We ran DFT (r2SCAN) on AgNiNpO₆ (P3̄1c) and found that its Curie point is 165 K, its magnetic transition temperature (MFA) is 234 K and its Curie–Weiss temperature is -312 K. We ran r2SCAN+U on CoReF6 (R-3) and found that its Curie point is 118 K, its magnetic transition temperature (MFA) is 164 K, its Curie–Weiss temperature is -169 K and its spin-wave bandwidth is 29 meV. Experiment gives Pd (Fm-3m) a Curie-Weiss temperature of -578 K (fitted above 1000 K). When Pd (Fm3̄m) is calculated with DFT (r2SCAN), the Curie point is 446 K, the magnetic transition temperature (MFA) is 522 K, the Curie–Weiss temperature is 522 K and the spin-wave bandwidth is 883 meV. In experiments on CaCu3Mn4O12 (Im-3), the Curie temperature is 355 K (A-site-ordered perovskite). When quadruple perovskite CaCu₃Mn₄O₁₂ (Im3̄) is calculated with DFT (r2SCAN), the Curie point is 206 K, the magnetic transition temperature (MFA) is 296 K, the Curie–Weiss temperature is -263 K and the spin-wave bandwidth is 264 meV. Experiment gives VBO3 (calcite type, R-3c) a Curie temperature of 32.5 K. We ran r2SCAN+U on VBO3 (P21/m) and found that its Curie point is 30 K, its magnetic transition temperature (MFA) is 46 K, its Curie–Weiss temperature is 46 K, its spin-wave bandwidth is 23 meV, its magnon stiffness constant D is 21 meV Å² and its exchange stiffness parameter is 0.36 pJ/m. We ran r2SCAN+U on SrFe(SeO₄)₂ (P1̄) and found that its Curie point is 1.4 K, its magnetic transition temperature (MFA) is 2.8 K, its Curie–Weiss temperature is 2.8 K, its spin-wave bandwidth is 0.67 meV, its magnon stiffness constant D is 0.78 meV Å² and its exchange stiffness parameter is 0.01 pJ/m. When Nb₄FeC₂ (Cmcm) is calculated with DFT (r2SCAN), the Curie point is 308 K, the magnetic transition temperature (MFA) is 434 K, the Curie–Weiss temperature is 434 K and the spin-wave bandwidth is 244 meV. When CaPd3V4O12 (R-3) is calculated with DFT (r2SCAN), the Curie point is 378 K, the magnetic transition temperature (MFA) is 514 K, the Curie–Weiss temperature is 501 K and the spin-wave bandwidth is 525 meV. We ran DFT (r2SCAN) on Na₂Ni₂RuO₆ (C2/m) and found that its Curie point is 105 K and its magnetic transition temperature (MFA) is 235 K. We ran DFT (r2SCAN) on Tl₆RuO₆ (R3̄) and found that its Curie point is 322 K, its magnetic transition temperature (MFA) is 402 K, its Curie–Weiss temperature is 402 K and its spin-wave bandwidth is 165 meV. We ran r2SCAN+U+rVV10 on C6H20CuMnO16 (P-1) and found that its Curie point is 0.68 K, its magnetic transition temperature (MFA) is 1.0 K, its Curie–Weiss temperature is -0.47 K, its spin-wave bandwidth is 0.67 meV, its magnon stiffness constant D is 1.1 meV Å² and its exchange stiffness parameter is 0.00 pJ/m. When InTiF4 (C2/c) is calculated with r2SCAN+U, the Curie point is 2.8 K, the magnetic transition temperature (MFA) is 5.7 K, the Curie–Weiss temperature is 5.7 K and the spin-wave bandwidth is 5.3 meV. We ran r2SCAN+U+rVV10 on KCuVCl₆ (C2) and found that its Curie point is 14 K, its magnetic transition temperature (MFA) is 78 K, its Curie–Weiss temperature is -58 K and its spin-wave bandwidth is 39 meV. We ran DFT (r2SCAN) on Ba₃YTi₂O₉ (P3̄m1) and found that its Curie point is 121 K, its magnetic transition temperature (MFA) is 195 K, its Curie–Weiss temperature is 195 K and its spin-wave bandwidth is 512 meV. We ran DFT (r2SCAN) on BaGdO3 (Imma) and found that its Curie point is 340 K, its magnetic transition temperature (MFA) is 426 K, its Curie–Weiss temperature is 426 K and its spin-wave bandwidth is 59 meV. When Ni₆RuPt (P4/mmm) is calculated with DFT (r2SCAN), the Curie point is 894 K, the magnetic transition temperature (MFA) is 1390 K, the Curie–Weiss temperature is 1350 K and the spin-wave bandwidth is 1170 meV. When ZnPdRh2O6 (Cmmm) is calculated with DFT (r2SCAN), the Curie point is 172 K, the magnetic transition temperature (MFA) is 224 K, the Curie–Weiss temperature is 224 K and the spin-wave bandwidth is 230 meV. When YSc₂Ir (Pnma) is calculated with DFT (r2SCAN), the Curie point is 8.9 K, the magnetic transition temperature (MFA) is 10 K, the Curie–Weiss temperature is 10 K and the spin-wave bandwidth is 58 meV. We ran r2SCAN+U on MgV₄O₈ (Cm) and found that its Curie point is 204 K, its magnetic transition temperature (MFA) is 332 K, its Curie–Weiss temperature is 286 K, its spin-wave bandwidth is 268 meV, its magnon stiffness constant D is 157 meV Å² and its exchange stiffness parameter is 2.5 pJ/m. When Ti₃Fe₄Zn (P4/mmm) is calculated with DFT (r2SCAN), the Curie point is 1180 K, the magnetic transition temperature (MFA) is 1510 K and the Curie–Weiss temperature is 1430 K. When Co₂AgZn₃ (Cmmm) is calculated with DFT (r2SCAN), the Curie point is 447 K, the magnetic transition temperature (MFA) is 574 K, the Curie–Weiss temperature is 574 K and the spin-wave bandwidth is 334 meV.